## cubic tin telluride (111)/rhombohedral GST124 (0001) stack
r2SCAN+rVV10 results
work of separation: 0.453 J/m2
shortest distance across the interface: 3.27 Å

## hexagonal NbAu₂ (101̄1)/cubic calcium oxide (100) stack
r2SCAN+rVV10 results
remark: this method failed a lab check: work of separation
work of separation: 1.06 J/m2

## Pmc21 ScAlN2(100) [wurtzite (11-20)] on P63mc InN(10-10)
r2SCAN+rVV10 results
work of separation: 2.06 J/m2
shortest distance across the interface: 1.94 Å
interface dipole potential: 0.385 eV

## hexagonal molybdenum monocarbide (101̄1)/tetragonal barium triselenide (101) stack
r2SCAN+rVV10 results
remark: this method failed a lab check: work of separation
work of separation: 2.38 J/m2

## rhombohedral perovskite LaCuO₃ (011̄2)/simple cubic polonium (100) stack
r2SCAN+rVV10 results
work of separation: 1.36 J/m2
shortest distance across the interface: 2.09 Å
V_CPD: 1.36 eV

## orthorhombic zinc silicon nitride (010)/cubic strontium oxide (100) stack
r2SCAN+rVV10 results
work of separation: 2.15 J/m2
shortest distance across the interface: 1.75 Å
interface dipole potential: 4.33 eV

## antifluorite dirhodium phosphide (111)/orthorhombic SrGa₂Te₄ (110) stack, lattice match 2
r2SCAN+rVV10 results
remark: this method failed a lab check: work of separation
work of separation: 1.30 J/m2

## orthorhombic Ta₃S₂ (010)/hexagonal yttrium disilicide (101̄1) stack
r2SCAN+rVV10 results
work of separation: 0.564 J/m2
shortest distance across the interface: 2.26 Å
V_CPD: 0.850 eV

## hexagonal tantalum disulfide (0001)/cubic lanthanum monosulfide (100) stack
r2SCAN+rVV10 results
work of separation: 2.27 J/m2
shortest distance across the interface: 2.78 Å
V_CPD: 4.13 eV

## rhombohedral indium monoselenide (0001)/orthorhombic potassium peroxide (111) stack
r2SCAN+rVV10 results
work of separation: 0.282 J/m2
shortest distance across the interface: 3.18 Å
interface dipole potential: 2.31 eV

## P-AuBr (001)/anti-K2NiF4-type Ca₄P₂O (001) stack
r2SCAN+rVV10 results
work of separation: 0.47 J/m2
shortest distance across the interface: 2.56 Å
interface dipole potential: 1.60 eV

## cubic potassium zinc fluoride (110)/rhombohedral LiRhO₂ (101̄4) stack
r2SCAN+rVV10 results
work of separation: 0.736 J/m2
shortest distance across the interface: 2.07 Å
interface dipole potential: -0.243 eV

## NiAl(110) on NbC(001) (rock salt structure)
r2SCAN+rVV10 results
work of separation: 2.18 J/m2
Wad (capped at 2γ_metal): 2.18 J/m2
Young contact angle θY: 84.8 deg
interfacial separation: 1.94 Å

## cubic cobalt monosilicide (110)/delafossite PtCoO₂ (011̄2) stack
r2SCAN+rVV10 results
work of separation: 2.29 J/m2
shortest distance across the interface: 1.76 Å
V_CPD: -0.04 eV

## CrSi2-type tantalum digermanide (101̄0)/hexagonal yttrium disilicide (101̄0) stack
r2SCAN+rVV10 results
work of separation: 2.39 J/m2
shortest distance across the interface: 2.54 Å
V_CPD: -0.56 eV

## P-62m SrAs(10-10) on R-3m B6P(10-11)
r2SCAN+rVV10 results
work of separation: 2.20 J/m2
shortest distance across the interface: 2.17 Å
interface dipole potential: -2.57 eV

## Sr-terminated strontium hafnate (010)/copper (111) interface
r2SCAN+rVV10 results
remark: this method failed a lab check: a work of adhesion's change between two substrates
work of separation: 1.13 J/m2
Wad (capped at 2γ_metal): 1.13 J/m2
Young contact angle θY: 113 deg

## rhombohedral copper indium oxide (112̄0)/orthorhombic germanium selenide (100) stack
r2SCAN+rVV10 results
work of separation: 0.81 J/m2
shortest distance across the interface: 2.04 Å
interface dipole potential: -0.44 eV

## rhombohedral Bi₃Se₄ (0001)/cubic cobalt disilicide (111) stack
r2SCAN+rVV10 results
work of separation: 1.10 J/m2
shortest distance across the interface: 2.36 Å
V_CPD: -0.504 eV

## delafossite PtCoO₂ (0001)/monoclinic Lu₂WO₆ (001) stack
r2SCAN+rVV10 results
remark: this method failed a lab check: work of separation
work of separation: 3.14 J/m2

## monoclinic tantalum pentoxide (100)/cubic zinc sulfide (110) stack
r2SCAN+rVV10 results
work of separation: 0.42 J/m2
shortest distance across the interface: 2.05 Å
interface dipole potential: -0.29 eV

## trigonal AgScSe₂ (101̄2)/tetragonal zinc fluoride (100) stack
r2SCAN+rVV10 results
work of separation: 0.60 J/m2
shortest distance across the interface: 1.94 Å
interface dipole potential: -0.64 eV

## tetragonal tin (100)/tetragonal Pd₄Se (100) stack
r2SCAN+rVV10 results
work of separation: 2.99 J/m2
shortest distance across the interface: 2.56 Å

## rhombohedral nickel subsulfide (101̄1)/cubic lanthanum nitride (100) stack
r2SCAN+rVV10 results
remark: this method failed a lab check: work of separation
work of separation: 1.31 J/m2

## Im-3m W(100) on R-3m BaGeF6(10-10)
r2SCAN+rVV10 results
remark: this method failed a lab check: work of separation
work of separation: 0.696 J/m2

## cubic sodium chloride (110)/hexagonal zinc oxide (112̄0) stack
r2SCAN+rVV10 results
work of separation: 0.685 J/m2
shortest distance across the interface: 2.22 Å
interface dipole potential: -1.12 eV

## FeB-type titanium monoboride (101)/hexagonal aluminum nitride (101̄0) stack
r2SCAN+rVV10 results
remark: this method failed a lab check: work of separation
work of separation: 3.06 J/m2

## cuprite cuprous oxide (110)/cation-ordered rock-salt lithium orthoniobate (110) stack
r2SCAN+rVV10 results
work of separation: 1.33 J/m2
shortest distance across the interface: 1.88 Å
interface dipole potential: 1.39 eV

## orthorhombic MgTe₂O₅ (110)/orthorhombic zinc orthostannate (001) [spinel (100)] stack
r2SCAN+rVV10 results
work of separation: 1.15 J/m2
shortest distance across the interface: 1.95 Å

## CuAu-I-type platinum manganese (110)/monoclinic Bi₂Se₃O₁₀ (100) stack
r2SCAN+rVV10 results
remark: this method failed a lab check: work of separation
work of separation: 1.60 J/m2

## hexagonal yttrium disilicide (101̄1)/AlB2-type ThNi₂ (101̄1) stack
r2SCAN+rVV10 results
work of separation: 2.81 J/m2
shortest distance across the interface: 2.27 Å
V_CPD: 0.74 eV

## Os(0001) on SnO2(100) (rutile structure)
r2SCAN+rVV10 results
remark: the interface didn't stay intact; this method failed a lab check: a work of adhesion's change between two substrates
work of separation: 2.19 J/m2
Wad (capped at 2γ_metal): 2.19 J/m2
Young contact angle θY: 114 deg